crystal	symmetry	method	result
Na4ReO5	P-1	DFT (r2SCAN)	Curie temperature 29 K; mean field temperature 49 K; Curie Weiss temperature 49 K; magnon bandwidth 47 meV; spin wave stiffness 73 meV Å²; exchange stiffness 0.25 pJ/m
Pt2GaCrO8	Cmmm, no. 65	DFT (r2SCAN)	Curie temperature 69 K; mean field temperature 143 K; Curie Weiss temperature 143 K; magnon bandwidth 117 meV
V5MoRu4	P4/mmm, no. 123	DFT (r2SCAN)	Curie temperature 299 K; mean field temperature 369 K; Curie Weiss temperature 369 K; magnon bandwidth 489 meV
Sc5Ga2As2	Cmce	DFT (r2SCAN)	Curie temperature 49 K; mean field temperature 60 K; Curie Weiss temperature 60 K; magnon bandwidth 233 meV